Calculated properties

I4/m Ti4O5(001) on I4/mmm Sr4P2O(001) was studied in r2SCAN+rVV10 (remark: this method failed a lab check: work of separation), where its work of separation equals 1.37 J/m^2. a HoS(100) (Fm-3m)/Cu(100) (Fm-3m) junction, coincidence cell 2 was studied in r2SCAN+rVV10, where its work of separation equals 1.83 J/m^2, its shortest film–substrate distance equals 2.63 Å and its work function difference (HoS minus Cu) equals -2.28 eV. Within r2SCAN+rVV10, a Ca<sub>3</sub>AsN(100) (Pnma)/SiC<sub>2</sub>N<sub>4</sub>(110) (Pn-3m) junction is found to have a work of separation of 0.85 J/m^2, a shortest film–substrate distance of 2.53 Å and an interfacial dipole of -2.93 eV. a Rb<sub>2</sub>P<sub>3</sub>(111) (Fmmm)/RuSe<sub>2</sub>(100) (Pa-3) junction was studied in r2SCAN+rVV10, where its work of separation equals 0.510 J/m^2, its shortest film–substrate distance equals 2.63 Å and its interfacial dipole equals -1.97 eV. a Ti<sub>3</sub>AlC<sub>2</sub>(0001) (P6<sub>3</sub>/mmc)/ZrO<sub>2</sub>(001) (P4<sub>2</sub>/nmc) junction was studied in r2SCAN+rVV10 (remark: this method failed a lab check: work of separation), where its work of separation equals 3.28 J/m^2. Within r2SCAN+rVV10, a Ti<sub>6</sub>Ge<sub>5</sub>(110) (Ibam)/ZrN(100) (Fm-3m) junction is found to have a work of separation of 2.11 J/m^2, a shortest film–substrate distance of 2.13 Å and a work function difference (Ti<sub>6</sub>Ge<sub>5</sub> minus ZrN) of 2.39 eV. a NiSi<sub>2</sub>(110) (Fm-3m)/AlGaN<sub>2</sub>(100) (Pmc2<sub>1</sub>) [wurtzite (11-20)] junction was studied in r2SCAN+rVV10 (remark: this method failed a lab check: work of separation), where its work of separation equals 2.13 J/m^2. Within r2SCAN+rVV10, a La<sub>2</sub>Hf<sub>2</sub>O<sub>7</sub>(110) (Fd-3m)/Cs<sub>2</sub>ZrCl<sub>6</sub>(110) (Fm-3m) junction is found to have a work of separation of 0.52 J/m^2, a shortest film–substrate distance of 3.04 Å and an interfacial dipole of -0.29 eV. a HgF<sub>2</sub>(110) (Fm-3m)/CuBSe<sub>2</sub>(101) (I-42d) junction was studied in r2SCAN+rVV10, where its work of separation equals 1.13 J/m^2, its shortest film–substrate distance equals 1.35 Å and its interfacial dipole equals 0.611 eV. Within r2SCAN+rVV10, C2/m Ga2O3(100) on P-4m2 Ga2AsP(100) [zincblende (110)] is found to have a work of separation of 0.417 J/m^2, a shortest film–substrate distance of 2.13 Å and an interfacial dipole of -0.000546 eV. Fm-3m ZrC(100) on P-62m Pt2Ge(10-11) was studied in r2SCAN+rVV10, where its work of separation equals 3.11 J/m^2, its shortest film–substrate distance equals 2.00 Å and its work function difference (ZrC minus Pt<sub>2</sub>Ge) equals -0.929 eV. CuZn(110) on LiYF4(101) (scheelite structure) was studied in r2SCAN+rVV10 (remark: this method failed a lab check: a work of adhesion's change between two substrates), where its work of separation equals 0.42 J/m^2, its work of adhesion (capped at twice the metal surface energy) equals 0.42 J/m^2 and its Young's contact angle equals 138 deg. Within r2SCAN+rVV10, a Ba<sub>3</sub>P<sub>4</sub>(010) (Fdd2)/AlGaAs<sub>2</sub>(100) (P-4m2) [zincblende (110)] junction is found to have a work of separation of 0.98 J/m^2, a shortest film–substrate distance of 2.41 Å and an interfacial dipole of -1.44 eV. Im-3m Na(100) on Pm-3m YPt3(111), fit 4 was studied in r2SCAN+rVV10, where its work of separation equals 1.59 J/m^2, its shortest film–substrate distance equals 2.79 Å and its work function difference (Na minus YPt<sub>3</sub>) equals -1.73 eV. Within r2SCAN+rVV10, a GdTaO<sub>4</sub>(010) (P2/c)/NaErS<sub>2</sub>(0001) (R-3m) junction is found to have a work of separation of 0.327 J/m^2, a shortest film–substrate distance of 2.30 Å and an interfacial dipole of 0.361 eV. Cmcm AgCuS(110) on I-42d CuInS2(110) was studied in r2SCAN+rVV10, where its work of separation equals 0.607 J/m^2, its shortest film–substrate distance equals 2.21 Å and its interfacial dipole equals -0.233 eV. Within r2SCAN+rVV10, a TaRuSb(110) (F-43m)/ZnSnSb<sub>2</sub>(110) (I-42d) junction is found to have a work of separation of 2.28 J/m^2, a shortest film–substrate distance of 2.65 Å and an interfacial dipole of -0.02 eV. Within r2SCAN+rVV10, a CdF<sub>2</sub>(111) (Fm-3m)/Bi<sub>2</sub>Ti<sub>4</sub>O<sub>11</sub>(20-1) (C2/c) junction is found to have a work of separation of 0.550 J/m^2, a shortest film–substrate distance of 2.16 Å and an interfacial dipole of 0.216 eV. Within r2SCAN+rVV10, TiN(001) on a B-terminated CuAl2-structured Ta<sub>2</sub>B(001) substrate is found to have a work of separation of 2.85 J/m^2, a work of adhesion (capped at twice the metal surface energy) of 2.85 J/m^2 and a separation between the metal and substrate slabs of 2.27 Å. Within r2SCAN+rVV10, a SrZrN<sub>2</sub>(10-14) (R-3m)/InSe(0001) (R3m) junction is found to have a work of separation of 0.46 J/m^2 and a shortest film–substrate distance of 3.16 Å. Within r2SCAN+rVV10, a CoPt(001) (P4/mmm)/LaFeO<sub>3</sub>(100) (Pnma) junction (remark: this method failed a lab check: work of separation) is found to have a work of separation of 1.92 J/m^2. Within r2SCAN+rVV10, a NiCl<sub>2</sub>(0001) (R-3m)/MoSe<sub>2</sub>(0001) (P6<sub>3</sub>/mmc) junction is found to have a work of separation of 0.312 J/m^2, a shortest film–substrate distance of 3.80 Å and an interfacial dipole of -0.0678 eV. Within r2SCAN+rVV10, a LaGaO<sub>3</sub>(110) (Pnma)/Cr<sub>2</sub>O<sub>3</sub>(01-12) (R-3c) junction is found to have a work of separation of 1.92 J/m^2, a shortest film–substrate distance of 1.95 Å and an interfacial dipole of -1.31 eV. Cd(0001) on a wurtzite-structured BeO(10−10) substrate was studied in r2SCAN+rVV10 (remark: this method failed a lab check: a work of adhesion's change between two substrates), where its work of separation equals 0.41 J/m^2, its work of adhesion (capped at twice the metal surface energy) equals 0.41 J/m^2 and its Young's contact angle equals 96 deg. Within r2SCAN+rVV10, a CoSi(110) (P2<sub>1</sub>3)/PbS(100) (Fm-3m) junction, coincidence cell 2 (remark: this method failed a lab check: work of separation) is found to have a work of separation of 0.929 J/m^2. a Cu<sub>2</sub>HgSiSe<sub>4</sub>(110) (Pmn2<sub>1</sub>)/V<sub>2</sub>O<sub>5</sub>(001) (P2<sub>1</sub>/m) junction was studied in r2SCAN+rVV10, where its work of separation equals 0.30 J/m^2, its shortest film–substrate distance equals 2.64 Å and its interfacial dipole equals -2.41 eV. a Nb<sub>2</sub>B<sub>3</sub>(010) (Cmcm)/Ni<sub>3</sub>P(110) (I-4) junction was studied in r2SCAN+rVV10, where its work of separation equals 3.91 J/m^2, its shortest film–substrate distance equals 2.31 Å and its work function difference (Nb<sub>2</sub>B<sub>3</sub> minus Ni<sub>3</sub>P) equals -0.67 eV. Within r2SCAN+rVV10, a bilayer of GePSe (remark: this method failed a lab check: work of separation) is found to have a work of separation of 0.257 J/m^2. Within r2SCAN+rVV10, a CdGeAs<sub>2</sub>(110) (I-42d)/BaSnO<sub>3</sub>(110) (Pm-3m) junction is found to have a work of separation of 1.28 J/m^2, a shortest film–substrate distance of 1.85 Å and an interfacial dipole of 0.460 eV. Within r2SCAN+rVV10, a bilayer of Ni<sub>2</sub>SbSe<sub>2</sub> (remark: this method failed a lab check: work of separation) is found to have a work of separation of 0.50 J/m^2. Within r2SCAN+rVV10, a W(110) (Im-3m)/Pb<sub>3</sub>O<sub>4</sub>(110) (Pbam) junction (remark: this method failed a lab check: work of separation) is found to have a work of separation of 2.75 J/m^2. Within r2SCAN+rVV10, Au(111) on La-ended La2SiO5(010) (X1 oxyorthosilicate structure) (remark: this method failed a lab check: a work of adhesion's change between two substrates) is found to have a work of separation of 0.71 J/m^2, a work of adhesion (capped at twice the metal surface energy) of 0.71 J/m^2 and a Young's contact angle of 115 deg.